DFT results

Q: What does DFT (r2SCAN) give for the Ba-La-In compound BaLa3In2 (space group Pm, no. 6)?
A: The average net Bader charge per Ba atom is 0.88 e, the average net Bader charge per La atom is 0.96 e and the average net Bader charge per In atom is -1.87 e.

Task: estimate the B3PW91 result for C8H6F3NO (space group P-1, no. 2) (pressure: 1.5 GPa).
Answer: calculated Eg^dir 4.730 eV

Task: estimate the r2SCAN+DMFT at 600 K with a fixed double counting, paramagnetic result for MnAu4 (space group I4/m) (double counting: fixed, bands: r2scan, kelvin: 600).
Answer: DMFT bandgap Eg in the PM phase 0.0 eV, maximum persistent local magnetic moment along one axis in the paramagnetic state (DMFT) 3.90 μ_B and largest equal-time local moment along one axis in DMFT 3.99 μ_B

Q: What does rMS-RPBEl give for a (010) slab of Hf-Co-Au compound Hf2CoAu (space group P2_1/m, no. 11) (8.3 Å thick film)?
A: The mean density of states in a window of roughly ±0.2 eV centred on EF is 0.769 states/eV per atom.

Task: estimate the DFT (r2SCAN) result for a nearest-neighbor F_O–v_O pair in quartz-type GeO2 (remark: F_O–v_O(+3) may not be converged).
Answer: transition level ε(3+/1+) measured from the VBM 1.24 eV

Task: estimate the r2SCAN+rVV10 result for C4H8CdCl2N8 (space group P2_1/c, no. 14).
Answer: avg. Bader vol. (Cd) 15.2 Å^3, avg. Bader vol. (C) 5.5 Å^3, avg. Bader vol. (N) 16.8 Å^3, avg. Bader vol. (H) 3.1 Å^3 and avg. Bader vol. (Cl) 31.4 Å^3

Q: What does DFT (r2SCAN) give for the Ca-Au-Ga compound CaAu8Ga4 (space group I4/mmm, no. 139)?
A: The Ca 3d partial density of states at the Fermi level per eV per Ca atom is 0.32, the Au 5d partial density of states at the Fermi level per eV per Au atom is 0.097, the Ga 4s partial density of states at the Fermi level per eV per Ga atom is 0.11 and the Ga 4p partial density of states at the Fermi level per eV per Ga atom is 0.33.

Task: estimate the DFT (r2SCAN) result for the La-Y-Co-Sn compound La2YCoSn (space group P4/mmm, no. 123).
Answer: La 5d partial density of states at the Fermi level per eV per La atom 0.62, La 4f partial density of states at the Fermi level per eV per La atom 0.10, Y 4d partial density of states at the Fermi level per eV per Y atom 0.39, Co 3d partial density of states at the Fermi level per eV per Co atom 0.21, Sn 5s partial density of states at the Fermi level per eV per Sn atom 0.006 and Sn 5p partial density of states at the Fermi level per eV per Sn atom 0.15

Q: What does DFT (r2SCAN) give for NaCuSe (sodium copper selenide) (space group P4/nmm, no. 129)?
A: The modulus of the copper nuclear quadrupole coupling e²Qq/h is 1.90 MHz, the highest-frequency Cu NQR line is 0.951 MHz, the EFG Vzz (Se) is 4.48 ×10²¹ V/m² and the (Vxx − Vyy)/Vzz at the Se site is 0.00.

Q: What does DFT-PBEsol give for the Mo-Rh compound MoRh (space group P4/mmm, no. 123)?
A: The second-order elastic constant C13 is 203.6 GPa, the second-order elastic constant C33 is 494.1 GPa, the second-order elastic constant C44 is 199.4 GPa, the Poisson's ratio (Voigt–Reuss–Hill average) is 0.273, the aggregate compressional wave velocity VP is 6.646 km/s and the polycrystalline shear wave velocity is 3.717 km/s.

Q: What does DFT (r2SCAN) give for Sr2PdScO6 (strontium palladium scandium oxide) (space group P2_1/c, no. 14)?
A: The one-dimensional r.m.s. amplitude of vibration of strontium atoms at 298 K is 0.089 Å, the one-dimensional r.m.s. amplitude of vibration of palladium atoms at 298 K is 0.052 Å, the one-dimensional r.m.s. amplitude of vibration of scandium atoms at 298 K is 0.065 Å and the one-dimensional r.m.s. amplitude of vibration of oxygen atoms at 298 K is 0.092 Å.

Task: estimate the DFT (r2SCAN) result for the La-Cu-Ga compound LaCu2Ga (space group R-3m, no. 166).
Answer: La 5d partial density of states at the Fermi level per eV per La atom 1.34, La 4f partial density of states at the Fermi level per eV per La atom 0.093, Cu 3d partial density of states at the Fermi level per eV per Cu atom 0.12, Ga 4s partial density of states at the Fermi level per eV per Ga atom 0.035 and Ga 4p partial density of states at the Fermi level per eV per Ga atom 0.69

Q: What does r2SCAN+rVV10 give for silver aluminum sulfide (103)/silver indium sulfide (103) (remark: not checked against measurements)?
A: The valence band offset ΔEv (positive if lower in the substrate) is -0.35 eV and the conduction band offset ΔEc (positive if lower in the substrate) is 1.38 eV.

Task: estimate the r2SCAN with HSE06 band edges result for a platinum silicide contact on silicon(100), with Mg segregation (remark: this method failed its lab check).
Answer: n-type Schottky barrier height 0.61 eV and p-type Schottky barrier height 0.51 eV

Task: estimate the r2SCAN+rVV10 result for C12H13ClN2O3 (space group P21).
Answer: average volume per atom 9.7 Å3/atom

Task: estimate the DFT (r2SCAN) result for a (10-12) slab of CdScHf2N2 (cadmium scandium hafnium nitride) (space group P6_3/mmc, no. 194).
Answer: surface energy σ 1.75 J/m2